BaNpS3 (Pnma) was studied in r2SCAN+rVV10, where its EFG tensor eigenvalue Vzz for Ba equals -4.52 ×10²¹ V/m², its EFG asymmetry parameter η at the Ba site equals 0.22, its modulus of the barium nuclear quadrupole coupling e²Qq/h equals 25.8 MHz and its highest ν_NQR(Ba) equals 13.0 MHz.
Within r2SCAN, with HSE06's ε∞, CuMo2O7 (C2) is found to have a total (electronic + ionic) dielectric constant of 28.2.
Within r2SCAN, Ba4LiO12Sb3 (Im-3m) is found to have a shortest Sb–O distance of 1.90 Å, a shortest Li–O distance of 2.22 Å and a shortest Ba–O distance of 2.91 Å.
Mn3Pd12Ti (P4/mmm) was studied in r2SCAN, where its d ln μ/d ln V of the magnetic moment μ equals 0.20 and its bulk modulus under hydrostatic loading equals 169 GPa.
Within r2SCAN, CaPdIn (Pnma) is found to have a Tc assuming an effective Coulomb repulsion μ* of 0.10 of 0.00 K and a Tc assuming an effective Coulomb repulsion μ* of 0.16 of 0.00 K.
Cu4LiSc (F-43m) was studied in HSE06, where its lowest zone-center optical phonon frequency (negative if imaginary) equals 99.78 cm^-1.
BaIn2Sb (P4mm) was studied in r2SCAN+rVV10, where its mean Bader effective charge QB of Ba equals 1.24 e, its mean Bader effective charge QB of In equals -0.05 e and its mean Bader effective charge QB of Sb equals -1.14 e.
Within r2SCAN+rVV10, an I4/mmm MoSi2 (001)/Im-3m K (110) junction is found to have a work of separation of 1.05 J m-2, a smallest cross-interface atomic separation of 3.17 Å and a Φ(MoSi2) − Φ(K) of 2.19 eV.
CeIn2Pd3 (Pnma) was studied in r2SCAN, where its ρλ product along the least favorable axis equals 43.3 ×10⁻¹⁶ Ω m².
Within r2SCAN, CCrSi2WY2 (Cm) is found to have a shear elastic modulus of 84.9 GPa, an E-modulus of 210 GPa, a transverse contraction ratio of 0.24, a mass density of 6.79 g/cm^3, a bulk modulus under hydrostatic loading of 133 GPa and a universal elastic anisotropy (AU) of 0.41.
RhRuScZr (F-43m) was studied in HSE06, where its cell volume per atom equals 16.8 A^3/atom.
LaCu2Sb2 (Cmcm) was studied in r2SCAN, where its mean atoms-in-molecules (AIM) basin volume for La equals 22.8 Å³, its mean atoms-in-molecules (AIM) basin volume for Cu equals 14.1 Å³ and its mean atoms-in-molecules (AIM) basin volume for Sb equals 30.5 Å³.
Within BEEF-vdW, GaS (R-3m) is found to have a lowest zone-center optical phonon frequency (negative if imaginary) of 56.60 cm^-1.
Within r2SCAN+U+rVV10, Cl6CrSr2 (P21/c) is found to have an EFG tensor eigenvalue Vzz for Sr of -2.69 ×10²¹ V/m², an EFG asymmetry parameter η at the Sr site of 0.76, a modulus of the strontium nuclear quadrupole coupling e²Qq/h of 19.9 MHz, a highest ν_NQR(Sr) of 3.15 MHz, an EFG tensor eigenvalue Vzz for Cr of -6.84 ×10²¹ V/m² and an EFG asymmetry parameter η at the Cr site of 0.26.
Within r2SCAN, MgTi3Co4 (R-3m) is found to have a heat of formation of -0.30 eV atom⁻¹.
Within HSE06, Nb substituting for Mo in Ba2MoCrO6 (Fm-3m) (1 in 4) (remark: doubtful) is found to have a net spin magnetization integrated over the cell of 9 μ_B and a maximum local spin moment of 2.807 μ_B.